DFT results

Calculations on RbEuAsS<sub>3</sub> in P2<sub>1</sub>/c with r2SCAN+rVV10 yield a shear modulus μ of 13.5 GPa, an elastic modulus of 34.7 GPa, a Poisson's ratio σ of 0.29, a mass density of 4.32 g/cm³, a bulk modulus of elasticity of 26.2 GPa and a universal anisotropy index A^U of 0.85.

Calculations on orthorhombic CoSe<sub>2</sub> with r2SCAN yield a ΔH<sub>f</sub> of -0.34 eV atom⁻¹. In the lab, CoSe2 (Pa-3) shows a formation enthalpy of -105.5 kJ/mol (298.15 K, selected mean of calorimetric and electrochemical cell values).

Calculations on RaMn<sub>2</sub>Sb<sub>2</sub> in I4/mmm with r2SCAN+rVV10 yield a hull distance of 0.0 meV per atom, an energy of cohesion of 3.55 eV atom⁻¹, a mass density of 6.71 g/cm³ and a DFT+SOC formation energy of -0.708 eV atom⁻¹.

Calculations on amorphous Bi50Zr50 oxide with r2SCAN+rVV10 (remark: a learned potential made the glass; the cells have voids) yield an isochoric specific heat capacity from harmonic phonons at 100 K of 0.146 J/(g K), an isochoric specific heat capacity from harmonic phonons at 150 K of 0.208 J/(g K), an isochoric specific heat capacity from harmonic phonons at 200 K of 0.254 J/(g K), an isochoric specific heat capacity from harmonic phonons at 250 K of 0.287 J/(g K), an isochoric specific heat capacity from harmonic phonons at 300 K of 0.310 J/(g K) and an isochoric specific heat capacity from harmonic phonons at 400 K of 0.338 J/(g K).

With r2SCAN+rVV10 shifted to the HSE06 gap, we obtain for Rb<sub>2</sub>KCdCl<sub>5</sub> in Immm a lowest photon energy with direct absorption coefficient α<sub>dir</sub> ≥ 1 μm⁻¹ of 5.32 eV, a calculated excess of the optical onset over the energy gap of 0.37 eV, a lowest photon energy with direct absorption coefficient α<sub>dir</sub> ≥ 10 μm⁻¹ of 6.05 eV, a direct optical absorption coefficient α at λ = 589 nm of 0.00 per μm and a theoretical maximum power conversion efficiency of a 0.5 μm thick solar cell from direct absorption of 0.0 %.

With r2SCAN, we obtain for LiSrC<sub>3</sub>O<sub>3</sub>N<sub>3</sub> in C2/c an effective mass of electrons of 2.50 m₀.

With r2SCAN+rVV10, we obtain for CsCmPo2 in R-3m a calculated VBM–CBM gap of 1.46 eV.

With r2SCAN, we obtain for Ir6Be5Si in Immm a distance between the nearest iridium and beryllium atoms of 2.41 angstrom and a distance between the nearest iridium and silicon atoms of 2.45 angstrom.

With r2SCAN, we obtain for Sr<sub>2</sub>Ir<sub>2</sub>Ge<sub>2</sub>B in C2/m a (ρλ)_max (worst transport axis) of 78.4 ×10⁻¹⁶ Ω m².

With HISS, we obtain for InGa<sub>2</sub>AsSb<sub>2</sub>(010) surface in Imm2 (12.9 Å film) (remark: doubtful: it includes the strain energy of another functional's geometry) a γ<sub>surf</sub> of 0.55 J/m^2.

With r2SCAN, we obtain for Sc<sub>2</sub>Co<sub>3</sub>Si in P6<sub>3</sub>/mmc a largest spin magnetic moment in an atom-centered sphere of 1.44 Bohr magnetons and a stabilization energy of the best altermagnetic state over the best competing magnetic state of -137 meV per magnetic atom.

Calculations on doubly ordered perovskite NaHoNiWO<sub>6</sub> (at 600 K) with r2SCAN+U yield a cubic force at classical thermal amplitudes (% of harmonic) of 22, a percent 4-phonon contribution to τ⁻¹ of heat-carrying phonons of 9 and an off-diagonal contribution to lattice thermal conductivity in percent of 26.